Calculated properties

Within r²SCAN+U, CoO (P6_3/mmc, No. 194) is found to have a magnetisation μ_0M of 0.00 T. Within r²SCAN+U, Ba3PbFe2O9 (P-3m1, No. 164) is found to have a magnetisation μ_0M of 0.46 T and a spin polarisation at the Fermi level of 95 %. Within r²SCAN+U, TlAgPuBr6 (P-31c, No. 163) is found to have a magnetisation μ_0M of 0.14 T. Eu2VO4(CO3) (P-1, No. 2) was studied in DFT-r2SCAN, where its magnetisation μ_0M equals 1.07 T and its spin polarisation at the Fermi level equals 100 %. Within r²SCAN+rVV10, NaIn2NpCl6 (C2/m) is found to have a magnetisation μ_0M of 0.16 T. YTiS3 (Pnma, No. 62) was studied in DFT-r2SCAN, where its magnetisation μ_0M equals 0.12 T and its spin polarisation at the Fermi level equals 100 %. Within r²SCAN+U, NiV3(PO4)6 (P1, No. 1) is found to have a magnetisation μ_0M of 0.028 T. Within r²SCAN+rVV10, K2CeScSe4 (P2/m, No. 10) is found to have a magnetisation μ_0M of 0.051 T. K3Ce3HfSe8 (R-3m, No. 166) was studied in r²SCAN+rVV10, where its magnetisation μ_0M equals 0.073 T. Within DFT-r2SCAN, FeCo2PdN (P4/mmm) is found to have a magnetisation μ_0M of 1.40 T and a spin polarisation at the Fermi level of -75 %. KV(SO4)2 (R-3, No. 148) was studied in r²SCAN+U, where its magnetisation μ_0M equals 0.15 T. K3NaHg2F9 (P-3m1, No. 164) was studied in DFT-r2SCAN, where its magnetisation μ_0M equals 0.046 T and its spin polarisation at the Fermi level equals -100 %. Within DFT-r2SCAN, Hf3Fe2Zn3 (P-62m, No. 189) is found to have a magnetisation μ_0M of 0.28 T and a spin polarisation at the Fermi level of 9 %. K2TlNpBr6 (P2_1/c, No. 14) was studied in r²SCAN+U, where its magnetisation μ_0M equals 0.12 T. Within DFT-r2SCAN, PuMg3Rh4 (P4/mmm, No. 123) is found to have a magnetisation μ_0M of 0.37 T and a spin polarisation at the Fermi level of 34 %. Within DFT-r2SCAN, Np2N3 (Ia-3, No. 206) is found to have a magnetisation μ_0M of 0.76 T and a spin polarisation at the Fermi level of 100 %. FeWN2 (P6_3/mmc, No. 194) was studied in DFT-r2SCAN, where its magnetisation μ_0M equals 0.00 T, its abs((N_↑ − N_↓)/(N_↑ + N_↓)) at E_F equals 0.00 % and its ferromagnetic stabilization energy relative to the lowest competing magnetic order equals -39 meV per magnetic atom. Na5(CN2)3 (Im-3m, No. 229) was studied in DFT-r2SCAN, where its magnetisation μ_0M equals 0.063 T and its spin polarisation at the Fermi level equals -100 %. KAgPuBr5 (C2/c, No. 15) was studied in r²SCAN+rVV10, where its magnetisation μ_0M equals 0.21 T. MnPd6Al (P4/mmm) was studied in DFT-r2SCAN, where its magnetisation μ_0M equals 0.45 T and its spin polarisation at the Fermi level equals -14 %. Within r²SCAN+rVV10, Sr2U3S8 (C2/m, No. 12) is found to have a magnetisation μ_0M of 0.19 T and a spin polarisation at the Fermi level of 100 %. Li2NpSnBr8 (P-1) was studied in r²SCAN+U, where its magnetisation μ_0M equals 0.089 T. NaV5Se8 (Cm, No. 8) was studied in DFT-r2SCAN, where its magnetisation μ_0M equals 0.40 T. TlUSe2F (P2_1/m, No. 11) was studied in r²SCAN+rVV10, where its magnetisation μ_0M equals 0.17 T. Within DFT-r2SCAN, Sr6Sn2N (P-3m1, No. 164) is found to have a magnetisation μ_0M of 0.040 T. Cr2P (P-62m, No. 189) was studied in DFT-r2SCAN, where its magnetisation μ_0M equals 0.28 T and its spin polarisation at the Fermi level equals 57 %. Fr2KGdI6 (Fm-3m, No. 225) was studied in r²SCAN+rVV10, where its magnetisation μ_0M equals 0.16 T. K2AgPuCl6 (P2_1/c, No. 14) was studied in r²SCAN+U, where its magnetisation μ_0M equals 0.20 T. ScMnRuSi2 (I-4m2) was studied in DFT-r2SCAN, where its magnetisation μ_0M equals 0.43 T and its spin polarisation at the Fermi level equals 44 %. Ti2Sn (P6_3/mmc, No. 194) was studied in r²SCAN+rVV10 (remark: the magnetic order is undecided), where its magnetisation μ_0M equals 0.01 T and its abs((N_↑ − N_↓)/(N_↑ + N_↓)) at E_F equals 3 %. Fe3RhPt6 (P2_1/m, No. 11) was studied in DFT-r2SCAN, where its magnetisation μ_0M equals 1.09 T and its spin polarisation at the Fermi level equals -39 %. Within DFT-r2SCAN, La4Au3Sn (Pmm2) is found to have a magnetisation μ_0M of 0.015 T and a spin polarisation at the Fermi level of 5 %.